UOBr2 in Cm, no. 8 / r²SCAN+rVV10 / volume of the conventional unit cell 189.8 Å³ / number of atoms in the cell 8
MgAg2SiSe4 in I-42m, no. 121 / DFT-PBEsol / volume of the conventional unit cell 393.1 Å³ / number of formula units Z 2
CuNi2SbO6 in P1, no. 1 / r²SCAN+U / volume of the conventional unit cell 103.5 Å³ / number of formula units Z 1
NaLa2Cu3P3 in P63/mmc, no. 194 / DFT-r2SCAN / volume of the conventional unit cell 351.0 Å³ / number of atoms in the cell 18
BeCd4SeS4 in P1, no. 1 / PET-OMAD-S+D3(BJ) (machine-learned potential) / volume of the conventional unit cell (Z = 1) 220.4 Å³ / volume per atom 22.04 Å³
TaAu in P4/mmm, no. 123 / DFT-HSE06 / volume of the conventional unit cell 34.62 Å³ / number of formula units Z 1 / volume per atom 17.31 Å³
BaGeTe3 in C2/m, no. 12 / r²SCAN+rVV10 / volume of the conventional unit cell 722.0 Å³ / number of atoms in the cell 20 / volume per atom 36.10 Å³
TlLaSiO4 in P212121, no. 19 / DFT-r2SCAN / volume of the conventional unit cell 405.4 Å³ / number of formula units Z 4